Computed values

r²SCAN with HSE06 band edges gives substitutional Tb on the Mg site in GeMgO<sub>6</sub>Te (P-31c, #163) (assuming phase equilibrium with the bulk decomposition products) (remark: further charges may be stable) a defect formation energy at mid-gap of 0.16 eV.

r2SCAN gives Ba<sub>2</sub>CaO<sub>6</sub>Se (Fm-3m, #225) an electron polaron coupling constant α of 2.21, an electron-polaron binding energy E<sub>b</sub> of 136 meV, an electron polaron effective mass of 0.84 mₑ, a Fröhlich electron-phonon coupling parameter for holes of 4.67, a stabilisation energy of the hole polaron of 299 meV and a polaron effective mass m<sub>p</sub>* (holes) of 9.2 mₑ.

r²SCAN+SOC gives Ba<sub>3</sub>Ge<sub>2</sub>Pb<sub>2</sub>Zn<sub>2</sub> (Cm, #8) a calculated E<sub>gap</sub> of 0.00 eV.

r²SCAN+rVV10 predicts that LiNaRb<sub>2</sub>Te<sub>2</sub> (Ibam, #72) has an effective electron mass in the b direction of 0.24 mₑ, an electron effective mass along [100] of 0.26 mₑ and an electron effective mass along c of 0.27 mₑ.

HSE06 + spin-orbit coupling gives holes in BaCuP (P63/mmc) a Seebeck coefficient at 600 K and a carrier concentration of 1e+18 cm⁻³ of 16 μV K⁻¹, a Seebeck coefficient at 600 K and a carrier concentration of 1e+19 cm⁻³ of 37 μV K⁻¹, a Seebeck coefficient at 600 K and a carrier concentration of 1e+20 cm⁻³ of 108 μV K⁻¹ and a Seebeck coefficient at 600 K and a carrier concentration of 1e+21 cm⁻³ of 45 μV K⁻¹.

HSE06 gives B on O's site in alpha-Al2O3 (R-3c) (remark: further charges may be stable) an emission FWHM at 300 K for hole capture in charge state +1 of 0.92 eV.

r2SCAN gives the (211) surface of TiRe2Al (Fm-3m) a vacuum work function of 4.22 eV.

r2SCAN gives Y3Mg2RhIr2In (Amm2) a Mg-site V<sub>zz</sub> of -0.74 ×10²¹ V/m², a η<sub>Q</sub>(Mg) of 0.02, an abs(C<sub>Q</sub>) for Mg of 3.55 MHz, a position of the highest-frequency peak in the magnesium NQR spectrum of 1.06 MHz and a Rh-site V<sub>zz</sub> of -3.77 ×10²¹ V/m².

r²SCAN, from the optical spectrum gives CO<sub>2</sub>Ti<sub>3</sub> (Fddd, #70) a plasma frequency of the Drude term of 3.09 eV.

r2SCAN gives an AgBr<sub>3</sub>(11-20) slab (R-3m, #166) (d<sub>slab</sub> = 4.2 Å) a mean distance to the closest neighbouring atom of 2.592 angstrom, a slab thickness d between the centres of the outermost atoms of 2.313 angstrom and a shortest interatomic distance of 2.583 angstrom.

r2SCAN gives GaPt<sub>6</sub>Zn<sub>5</sub> (Immm, #71) a volume of 14.2 A^3/atom.

r2SCAN gives Au<sub>3</sub>CuSn<sub>4</sub>Sr<sub>2</sub> (P-4m2, #115) a reflectance at a wavelength of 450 nm of 46 %, a reflectance at a wavelength of 550 nm of 45 %, a reflectance at a wavelength of 633 nm of 50 % and a reflectance at a wavelength of 650 nm of 53 %.

r²SCAN+rVV10 gives a sheet of Pb2CdO2I2 (C2/m) (2 layers) a surface ionization potential (IP) of 5.81 eV.

r²SCAN+rVV10 shifted to the HSE06 gap predicts that C<sub>22</sub>H<sub>20</sub>B<sub>2</sub>F<sub>8</sub>N<sub>4</sub> (P-1, #2) has a refractive index (589 nm, 41° from c) of 1.48, an index of refraction at 26° to the b-axis for a wavelength of 589 nm of 1.86 and a refractive index n at 41° from [100] (λ = 589 nm) of 2.11.

r²SCAN+rVV10 with HSE06 band edges predicts that the cubic AlAs(111)B/trigonal La<sub>2</sub>O<sub>3</sub>(0001) interface, coincidence cell 2 has a valence-band offset (AlAs minus La<sub>2</sub>O<sub>3</sub>) of 1.85 eV and a conduction-band offset (AlAs minus La<sub>2</sub>O<sub>3</sub>) of -1.44 eV.

r2SCAN predicts that GaIrMgO<sub>5</sub> (P-1, #2) has a largest atom-resolved magnetic moment of 0.43 μ_B, a μ<sub>0M</sub> of 0.00 T and an absolute spin polarisation at the Fermi level of 31 %.

MS-PBEl predicts that substitutional Al on the Mg site (11-fold site) in Mg<sub>9</sub>Si<sub>5</sub> (P6<sub>3</sub>/m, #176) (1 out of 18) has a mean density of states in a window of roughly ±0.4 eV centred on E<sub>F</sub> of 0.149 states/eV per atom.

PBEsol gives Cu<sub>2</sub>Ni<sub>2</sub>ScZn (Cmmm, #65) a volume of 13.3 A^3/atom.

r2SCAN predicts that ReSc<sub>2</sub> (Cmcm, #63) has a ΔE<sub>f</sub> of 0.06 eV per atom.

r2SCAN gives Cu<sub>3</sub>FrNa<sub>2</sub>P<sub>2</sub> (R-3m, #166) an electron eff. mass (ab plane) of 0.16 mₑ and an electron effective mass along c of 0.68 mₑ.

HSE06 gives BaCr<sub>2</sub>NiO<sub>8</sub> (R-3, #148) a maximum absolute local magnetic moment on Ni (atomic-sphere integration) of 1.71 μ_B.

r²SCAN+U predicts that FMo<sub>2</sub>O<sub>3</sub> (Cmcm, #63) has a F-site V<sub>zz</sub> of -9.84 ×10²¹ V/m² and a η<sub>Q</sub>(F) of 0.17.

r²SCAN+rVV10 with HSE06 band edges gives F-43m CdSe(100) on P63cm GdInO3(10-10) (remark: 4f levels left out) a valence-band offset (CdSe minus GdInO<sub>3</sub>) of 1.40 eV and a conduction-band offset (CdSe minus GdInO<sub>3</sub>) of -0.75 eV.

r2SCAN gives Ga<sub>2</sub>Pd<sub>5</sub>Pt (Pbam, #55) a density of electronic states at ε<sub>F</sub> of 0.85 per eV per atom.

r2SCAN predicts that Li<sub>2</sub>C<sub>6</sub>H<sub>2</sub>O<sub>4</sub>·2H<sub>2</sub>O (C2/m, #12) (remark: without LO-TO splitting) has a top zone-centre optical mode of 3530 cm⁻¹.

r2SCAN gives VCrC2 (R-3m) a total magnetic moment per atom of 0.00 μB per atom.

r²SCAN+rVV10 predicts that C26H16CuN4O4 (P-1) has a hole effective mass along [1−10] of 19 mₑ.

r²SCAN+rVV10 gives Ca2LaYTe4 (P2/m) a 11 component of the elastic stiffness tensor in Voigt notation of 88.9 GPa, a 12 component of the elastic stiffness tensor in Voigt notation of 26.3 GPa, a 13 component of the elastic stiffness tensor in Voigt notation of 39.9 GPa, a 22 component of the elastic stiffness tensor in Voigt notation of 89.1 GPa, a 23 component of the elastic stiffness tensor in Voigt notation of 39.9 GPa and a 33 component of the elastic stiffness tensor in Voigt notation of 75.3 GPa.

r2SCAN predicts that CrNbP (Pnma, #62) has an abs(C<sub>Q</sub>) for Cr of 6.16 MHz, a position of the highest-frequency peak in the chromium NQR spectrum of 3.09 MHz, a P-site V<sub>zz</sub> of 1.67 ×10²¹ V/m² and a η<sub>Q</sub>(P) of 0.48.

r²SCAN+rVV10 gives Cs<sub>3</sub>O<sub>6</sub>RbTe<sub>2</sub> (P-3m1, #164) a distance to the convex hull of 0.0 meV/atom, a cohesive energy per atom of 3.78 eV per atom, a mass density of 4.66 g cm⁻³ and a formation enthalpy with spin-orbit coupling of -1.664 eV per atom.

r²SCAN+rVV10 gives a Mg<sub>30</sub>SiTe<sub>32</sub>(010) slab (Cm, #8) a surface energy of 0.47 J m-2.

r2SCAN predicts that Ag<sub>2</sub>MoO<sub>5</sub> (C2/c, #15) has a mean Bader charge on silver atoms of 1.05 e, a mean Bader charge on molybdenum atoms of 2.70 e and a mean Bader charge on oxygen atoms of -0.96 e.